Simulation summary

compound & symmetry & system & method & remark & result \\
\hline
Ti3MoCuNi & I4/mmm & (110) in-plane biaxial strain of +2%, no out-of-plane cell relaxation & GGA-PBEsol & - & lowest optical phonon at the zone centre (negative if imaginary) -41.54 cm⁻¹ \\
BaMgIn3 & I-4m2 & (001)-plane biaxial strain: -0.5% & GGA-PBEsol & - & lowest optical phonon at the zone centre (negative if imaginary) 48.30 cm⁻¹ \\
Cs2GeCl2I2 & I4/mmm & - & PET-OMAD-S (machine-learned potential) & - & lowest optical phonon at the zone centre (negative if imaginary) -119.0 cm⁻¹ \\
LaYMn2Ru2P4 & C222 & - & GGA-PBEsol & - & lowest optical phonon at the zone centre (negative if imaginary) 107.6 cm⁻¹ \\
MgCdHg2Se4 & I-42m & uniaxially strained by -1.6% along [100] & r²SCAN & - & lowest optical phonon at the zone centre (negative if imaginary) 21.85 cm⁻¹ \\
Zn2AsBr & P-4m2 & - & GGA-PBEsol & - & lowest optical phonon at the zone centre (negative if imaginary) 54.65 cm⁻¹ \\
RbRhF6 & R-3m & - & r²SCAN & - & lowest optical phonon at the zone centre (negative if imaginary) -231.0 cm⁻¹ \\
SnSi5C6 & P3m1 & (0001)-plane biaxial strain: -1.6% & GGA-PBEsol & - & lowest optical phonon at the zone centre (negative if imaginary) 91.33 cm⁻¹; mean lattice thermal conductivity at 300 K 174.2 W/(m K); lattice thermal conductivity across the c axis at 300 K 227.9 W/(m K); mean lattice thermal conductivity at 300 K with a single isotope of each element 216.9 W/(m K) \\
Sc5InGaN7 & R3m & - & PET-OMat-S+D3(BJ) (machine-learned potential) & - & lowest optical phonon at the zone centre (negative if imaginary) 71.46 cm⁻¹; mean lattice thermal conductivity at 300 K 8.490 W/(m K); lattice thermal conductivity across the c axis at 300 K 10.38 W/(m K); lattice thermal conductivity along the c axis at 300 K 4.702 W/(m K); mean lattice thermal conductivity at 300 K with a single isotope of each element 8.510 W/(m K) \\
Pb3MgSe2Te2 & R3m & - & GFN1-xTB (tight binding) & - & lowest optical phonon at the zone centre (negative if imaginary) 48.07 cm⁻¹ \\
LaYMo2N6 & Amm2 & -1.5% biaxial strain in the (010) plane & GGA-PBEsol & - & lowest optical phonon at the zone centre (negative if imaginary) 86.64 cm⁻¹ \\
L12 Pt3In & Pm-3m & uniaxially strained by +2.4% along [001] & r²SCAN & - & lowest optical phonon at the zone centre (negative if imaginary) 93.32 cm⁻¹ \\
WMo2S2Se4 & Cm & uniaxially strained by +2.4% along [010] & PET-MAD-S 1.6+D3(BJ) (machine-learned potential) & - & lowest optical phonon at the zone centre (negative if imaginary) 94.68 cm⁻¹ \\
In4NAs2Bi & I-4 & - & LDA & - & lowest optical phonon at the zone centre (negative if imaginary) 42.26 cm⁻¹ \\
RbAuH2I4 & I222 & constrained to the RbAgH2I4 lattice & MACE-MPA-0 (machine-learned potential) & - & lowest optical phonon at the zone centre (negative if imaginary) -42.37 cm⁻¹ \\
Ca2BiSb2 & Immm & -2.4% biaxial strain in the (100) plane & r²SCAN & - & lowest optical phonon at the zone centre (negative if imaginary) 53.25 cm⁻¹ \\
ScRuCo2C & P4/mmm & (001)-plane biaxial strain: -1% & HSE & doubtful & lowest optical phonon at the zone centre (negative if imaginary) 156.5 cm⁻¹ \\
Al8NP7 & P-4m2 & at 6 GPa & GGA-PBEsol & - & lowest optical phonon at the zone centre (negative if imaginary) 107.4 cm⁻¹; mean lattice thermal conductivity at 300 K 36.54 W/(m K); lattice thermal conductivity across the c axis at 300 K 37.84 W/(m K); lattice thermal conductivity along the c axis at 300 K 33.93 W/(m K); mean lattice thermal conductivity at 300 K with a single isotope of each element 36.54 W/(m K) \\
IrZn2Ge & P63/mmc & - & SevenNet-l3i5 (machine-learned potential) & - & lowest optical phonon at the zone centre (negative if imaginary) 41.56 cm⁻¹ \\
EuSrSb2As2 & Pm & - & MACE-MPA-0 (machine-learned potential) & - & lowest optical phonon at the zone centre (negative if imaginary) 44.69 cm⁻¹ \\
In2Al5As6Sb & R3m & (0001)-plane biaxial strain: -0.75% & GGA-PBEsol & - & lowest optical phonon at the zone centre (negative if imaginary) 24.91 cm⁻¹ \\
Al7As5Sb2 & R3m & - & PET-OMat-S (machine-learned potential) & - & lowest optical phonon at the zone centre (negative if imaginary) 35.31 cm⁻¹ \\
InGa4P2As3 & R3m & (0001)-plane biaxial strain: -1.2% & GGA-PBEsol & - & lowest optical phonon at the zone centre (negative if imaginary) 40.67 cm⁻¹ \\
LaPtZn & P-6m2 & - & PET-OMat-S (machine-learned potential) & - & lowest optical phonon at the zone centre (negative if imaginary) 69.10 cm⁻¹ \\
Hf3SnO8 & I-42m & (001)-plane biaxial strain: +3.6% & r2SCAN+D3(BJ)-ATM & - & lowest optical phonon at the zone centre (negative if imaginary) -35.65 cm⁻¹; mean electronic relative permittivity 4.769; long-wavelength refractive index (mean over directions) 2.184; birefringence (extraordinary less ordinary index) -0.139 \\
Ta3P5 & Cmcm & (010)-plane biaxial strain: +1.5% & r²SCAN & - & lowest optical phonon at the zone centre (negative if imaginary) 29.46 cm⁻¹ \\
GdCu2Ge2 & I4/mmm & - & PET-OMat-S (machine-learned potential) & - & lowest optical phonon at the zone centre (negative if imaginary) 44.58 cm⁻¹ \\
brookite (titanium dioxide) & - & +6.75% [100]/[001] shear strain & HSE & - & lowest optical phonon at the zone centre (negative if imaginary) 99.16 cm⁻¹ \\
CaCdLaAg & P4mm & - & HSE & - & lowest optical phonon at the zone centre (negative if imaginary) 66.85 cm⁻¹ \\
LiSb3O4Cl2 & Amm2 & - & MACE-MPA-0 (machine-learned potential) & - & lowest optical phonon at the zone centre (negative if imaginary) 59.98 cm⁻¹ \\
ordered Cd0.25Zn0.75Se & P-4m2 & (110) in-plane biaxial strain of +1.5%, no out-of-plane cell relaxation & CHGNet 0.3.0 (machine-learned potential) & - & lowest optical phonon at the zone centre (negative if imaginary) 25.10 cm⁻¹ \\
ZnRh2Pt & I4/mmm & - & GGA-PBEsol & - & lowest optical phonon at the zone centre (negative if imaginary) 145.1 cm⁻¹; resistivity from phonons at 300 K (in the basal plane) 44.42 μΩ cm; resistivity from phonons at 300 K (along c) 55.00 μΩ cm; electron-phonon coupling constant λ 0.430; electrons' mean free path at 300 K 4.450 nm \\